First-principles data

According to r2SCAN, MoMnAl2 [P4mm] has a modulus of hydrostatic compression of 161 GPa. According to r²SCAN+rVV10, SrCu2F8 [C2/m] has a modulus of hydrostatic compression of 8.9 GPa. According to r2SCAN, La3PdZn3 [Imm2] has a modulus of hydrostatic compression of 45.4 GPa. At the r2SCAN level, Ba3Sr2Ca3 [Immm] shows a modulus of hydrostatic compression of 11.8 GPa. At the r²SCAN+U level, Mn3CrO6 [P1] shows a modulus of hydrostatic compression of 187 GPa. At the r2SCAN level, CrB-type LaGa shows a modulus of hydrostatic compression of 48.0 GPa. According to r2SCAN, wurtzite InN has a modulus of hydrostatic compression of 140 GPa. In the lab, it shows a bulk modulus of 126 GPa (wurtzite). According to r2SCAN, Ba10Al3Ge7 [P63/mcm] has a modulus of hydrostatic compression of 31.3 GPa. At the r2SCAN level, BaAg2SiS4 [I222] shows a modulus of hydrostatic compression of 41.3 GPa. At the r2SCAN level, Be2(BO3)I [R-3c] shows a modulus of hydrostatic compression of 78.1 GPa. According to r2SCAN, ZrGaAl6 [Cmmm] has a modulus of hydrostatic compression of 91.7 GPa. At the r²SCAN+rVV10 level, Ga2TeSeS [Cc] shows a modulus of hydrostatic compression of 29.5 GPa. According to r2SCAN, Ti4PdAl5 [P4/mmm] has a modulus of hydrostatic compression of 121 GPa. According to r2SCAN, KPrF4 [Pnma] has a modulus of hydrostatic compression of 61.7 GPa. According to r2SCAN, Pt2Ga2O7 [Fd-3m] has a modulus of hydrostatic compression of 225 GPa. According to r2SCAN, Dy2Te4O11 [C2/c] has a modulus of hydrostatic compression of 57.1 GPa. According to r2SCAN, La2FeRhSi4 [Amm2] has a modulus of hydrostatic compression of 102 GPa.